Calculated properties

Crystal & Space group & Method & Remark & Result \\
\hline
SnMnO₄ & Cmmm, no. 65 & HSE06 & other calculations of this phase find no net moment & net moment 3.0 μB/formula unit \\
ScCu4Al & Cmmm & r2SCAN & - & net moment per formula unit 0.00 μB \\
Fe₅AsS₄ & P4/n, no. 85 & r2SCAN+rVV10 & - & net magnetic moment per f.u. 0.00 μB \\
CoSc₂ & I4/mcm, no. 140 & optB88-vdW & - & magnetic moment per formula unit 0.00 μB \\
Hf4Zr3Mn & Pmm2 & BLYP & another spin order may be lower & magnetic moment 3.37 μB per formula unit \\
CoGe & Pm3̄m, no. 221 & HSE03 & - & total spin moment 0.95 μB/formula unit \\
Cu2ZnSnS4 & I-4 & HSE06+D3 & - & total magnetic moment 0.00 μB/formula unit \\
Co₂TlNaCl₆ & C2/c, no. 15 & r2SCAN+U+rVV10 & - & net moment per formula unit 0.00 μB \\
AuTcNb₆ & Pm3̄, no. 200 & r2SCAN & - & total magnetic moment 0.00 μB/formula unit \\
B20 MnGe & - & LDA & other calculations of this phase find no net moment & net moment per formula unit 1.71 μB \\
CdCu₂Ce₂ & Immm, no. 71 & PBEsol+SOC & another spin order may be lower & total spin moment per formula unit 1.43 μB \\
Co₂Mo & Fd3̄m, no. 227 & LDA & - & net moment per formula unit 0.00 μB \\
Pd₂RuCoSi₂ & P4̄m2, no. 115 & BEEF-vdW & another spin order may be lower & net magnetic moment 1.69 μB/formula unit \\
U₃BN₃ & P2/m, no. 10 & r2SCAN & - & net magnetic moment 0.00 μB/formula unit \\
Nb5O4 & I4/m & PBEsol & - & magnetic moment 0.00 μB per formula unit \\
Lu4AlN3 & P63/mmc & r2SCAN+rVV10 & - & magnetic moment 0.00 μB/formula unit \\